RhSbS in Pca2<sub>1</sub> by r²SCAN → heat capacity at constant volume (50 K) 12.9 J/(mol K), heat capacity at constant volume (100 K) 37.5 J/(mol K), heat capacity at constant volume (200 K) 60.6 J/(mol K), heat capacity at constant volume (298 K) 67.8 J/(mol K), heat capacity at constant volume (600 K) 72.9 J/(mol K), heat capacity at constant volume (1000 K) 74.1 J/(mol K)
Hf<sub>12</sub>In<sub>3</sub>Al in P4/mmm by r²SCAN → ΔE<sub>hull</sub> 5 meV atom⁻¹, E<sub>coh</sub> per atom 5.64 eV/atom, Fermi-level density of states 0.74 per eV per atom, bare Sommerfeld coefficient 27.7 mJ/(mol K²), ρ<sub>calc</sub> 12.33 g/cm3, energy of formation including the spin-orbit interaction -0.196 eV/atom
Ba<sub>2</sub>PdPt<sub>4</sub>Sb<sub>3</sub> in P-4m2 by r²SCAN → ΔE<sub>hull</sub> 32 meV atom⁻¹, E<sub>coh</sub> per atom 4.65 eV/atom, Fermi-level density of states 0.52 per eV per atom, bare Sommerfeld coefficient 12.2 mJ/(mol K²), ρ<sub>calc</sub> 10.81 g/cm3, energy of formation including the spin-orbit interaction -0.768 eV/atom
Ag<sub>9</sub>In<sub>4</sub> with Au substituted for 11 of the 36 Ag atoms and Ga for 3 of the 16 In atoms by r²SCAN → volume change on formation from the elements -5.51 %, enthalpy of formation from the elements -0.116 eV/atom, energy above the convex hull of competing phases 0.028 eV/atom
BaLaMg<sub>10</sub> in Pmmm by r²SCAN → ΔE<sub>hull</sub> 21 meV atom⁻¹, E<sub>coh</sub> per atom 2.00 eV/atom, Fermi-level density of states 0.55 per eV per atom, bare Sommerfeld coefficient 15.7 mJ/(mol K²), ρ<sub>calc</sub> 2.59 g/cm3
NbNi in R-3m by r²SCAN → ΔE<sub>hull</sub> 11 meV atom⁻¹, E<sub>coh</sub> per atom 5.75 eV/atom, Fermi-level density of states 0.88 per eV per atom, bare Sommerfeld coefficient 4.14 mJ/(mol K²), ρ<sub>calc</sub> 8.98 g/cm3
amorphous TiO<sub>2</sub>-ZrO<sub>2</sub>-PbO (molar ratio 57:23:20) by r²SCAN+rVV10 (remark: a learned potential made the glass) → vibrational entropy at 300 K 2.45 k_B per atom, zero-point energy per atom 67.7 meV atom⁻¹
Ca<sub>2</sub>MgBi<sub>2</sub> in Cmc2<sub>1</sub> by r²SCAN+rVV10 → S<sub>vib</sub> at 50 K 37.5 J/(mol K), S<sub>vib</sub> at 100 K 88.5 J/(mol K), S<sub>vib</sub> at 200 K 161.0 J/(mol K), S<sub>vib</sub> at 298 K 208.0 J/(mol K), S<sub>vib</sub> at 600 K 293.0 J/(mol K), S<sub>vib</sub> at 1000 K 356.5 J/(mol K)